{"formula": "WN2H", "sg": "P3m1, trigonal", "xc": "r2SCAN, for the best-conducting or the mean polarisation", "interband onset energy (interband ε₂ = 1, best-conducting or average polarisation) [eV]": 1.78, "lowest plasmon energy (best-conducting or mean polarization) [eV]": 1.17}